Calculated properties

Compound & Symmetry & Functional & Result \\
\hline
AlGaNP & Pmc21, orthorhombic & MS0 & unit cell volume (8 atoms) 121.3 Å³ \\
In2Al2S5O & C2 & MACE-MPA-0 (machine-learned potential) & unit cell volume (Z = 2) 369.4 Å³ \\
AlIn2Mg & I-4m2, tetragonal & MACE-MPA-0 (machine-learned potential) & unit cell volume 183.1 Å³; number of atoms in the cell 8 \\
Rb8AuIn11 & R-3c & r2SCAN & unit cell volume (hexagonal axes) 5050 Å³; number of formula units Z 6 \\
B3Fe2Ir & R32, rhombohedral & r2SCAN & unit cell volume (hexagonal axes) 161.1 Å³; number of formula units Z 3; volume per atom 8.948 Å³ \\
Lu2N2Zr & R-3m, rhombohedral & rVV10 & unit cell volume (hexagonal axes) 242.0 Å³; number of atoms in the cell 15 \\
rutile O2Sn & P42/mnm, tetragonal & PBEsol & unit cell volume 73.29 Å³; number of atoms in the cell 6 \\
Al2In3P5 & R3m, rhombohedral & MACE-MPA-0 (machine-learned potential) & unit cell volume (hexagonal axes) 724.0 Å³; number of formula units Z 3 \\
CsRbPb2Sn2O7 & P3 & PBEsol & unit cell volume 286.8 Å³; number of atoms in the cell 13 \\
Se3SnSr2 & P-3m1, trigonal & MS0 & unit cell volume (6 atoms) 181.1 Å³ \\
hexagonal Pd2Si & - & PBEsol & unit cell volume (Z = 3) 124.8 Å³ \\
Er2GeS & I41/amd, tetragonal & r2SCAN & unit cell volume 360.0 Å³; number of atoms in the cell 16 \\
B6GdTa2 & P6/mmm, hexagonal & PBE & unit cell volume 90.54 Å³; number of atoms in the cell 9 \\
CHfTeZr & P-6m2, hexagonal & HSE06 & unit cell volume (Z = 2) 141.4 Å³ \\
BiCl6V & R-3, rhombohedral & LDA & unit cell volume (hexagonal axes, 24 atoms) 530.7 Å³ \\
CoGa3 & P42/mnm, tetragonal & r2SCAN & unit cell volume 244.5 Å³; number of formula units Z 4; volume per atom 15.28 Å³ \\
4H-Au & - & CHGNet 0.3.0 (machine-learned potential) & unit cell volume 72.58 Å³; number of atoms in the cell 4; volume per atom 18.14 Å³ \\
Br6Na2Pd & P-31m, trigonal & r2SCAN+rVV10 & unit cell volume 245.6 Å³; number of formula units Z 1 \\
FrLuSe2 & R-3m & HSE06 & unit cell volume (hexagonal axes, 12 atoms) 387.7 Å³ \\
Cu2GeO6Sn & R3, rhombohedral & PBEsol & unit cell volume (hexagonal axes) 309.3 Å³; number of atoms in the cell 30 \\
CuP2Sc6 & P-62m, hexagonal & HSE06 & unit cell volume 173.6 Å³; number of formula units Z 1 \\
N4NbTiZr2 & Cmmm, orthorhombic & PBE & unit cell volume (Z = 2) 180.5 Å³; volume per atom 11.28 Å³ \\
CuN2Ni6Zn & Pm-3m, cubic & r2SCAN & unit cell volume 409.2 Å³; number of formula units Z 4 \\
O9Pb3SnTi2 & P4mm, tetragonal & PBEsol & unit cell volume 193.3 Å³; number of atoms in the cell 15 \\